HSE06 run on NbS2Br2 [P-1] finished: calculated single-layer band gap = 2.62 eV
HSE06 run on InSCl [P21/c] finished: calculated single-layer band gap = 4.03 eV
HSE06 run on Bi3SbTe6 [#166] finished: calculated single-layer band gap = 1.32 eV
HSE06 run on ErO2H2Cl [#11] (remark: 4f levels left out) finished: calculated single-layer band gap = 5.81 eV
HSE06 run on TiSnO3 [P21/m] finished: calculated single-layer band gap = 3.75 eV
HSE06 run on basic mercury(II) sulfate [#152] finished: calculated single-layer band gap = 2.43 eV
r2SCAN+rVV10 run on CuCa2Si [#160] finished: calculated single-layer band gap = 0.00 eV
HSE06 run on Na2ZrI6 [R-3] finished: calculated single-layer band gap = 2.94 eV
HSE06 run on ZrAg2Br6 [#148] finished: calculated single-layer band gap = 2.93 eV
HSE06 run on YAsSe4 [#2] finished: calculated single-layer band gap = 1.78 eV
HSE06 run on BiSbF8 [#11] finished: calculated single-layer band gap = 5.58 eV
HSE06 run on C14H11O4Rb [#15] finished: calculated single-layer band gap = 4.53 eV